Simulation summary

Compound  Space group  Method  DOS within ~0.4 eV of EF [states/eV per atom]
ordered Sn1.5Si2.5GeC3  #156  DFT (PBEsol)  0.146
Pd18TlIn26  #160  DFT (PBEsol)  0.272